Calculated properties

Sn2BiScBa2O9 in Cmmm
functional: HSE06+BSE
binding energy of the lowest direct exciton: 0.383 eV
energy of the lowest bright exciton: 3.190 eV
reflectance at 589 nm: 16.82 %
refractive index at 589 nm: 2.391

CSe2 in P42/mnm
functional: HSE06+BSE
binding energy of the lowest direct exciton: 2.209 eV
energy of the lowest bright exciton: 2.604 eV